DFT results

| Formula | Space group | Method | Remark | Imaginary part of the refractive index at 193 nm |
|---|---|---|---|---|
| orthorhombic Fr4AuBr3 | Cmmm, no. 65 | DFT (PBEsol) | - | 0.613 |
| monoclinic Pd2PtHg2O8 | C2/m, no. 12 | DFT (PBEsol) | doubtful: two programs disagree under PBEsol | 1.188 |